Calculated properties

## neodymium gallate (NdGaO3) (R-3c)
r²SCAN results
ionisation energy of a hydrogen-like donor: 10.9 meV
hydrogenic donor radius: 21.5 Å
static permittivity ε_s in the screened Coulomb potential of a point charge: 31.3